Simulation summary

crystal & space group & case & method & remark & metastable (0/-) level relative to the valence band maximum [eV] \\
\hline
anatase TiO2 & I41/amd & Al on Ti's site next to Mg on Ti's site & r2SCAN meta-GGA & the host may rearrange around Al_Ti–Mg_Ti(0) & 0.92 \\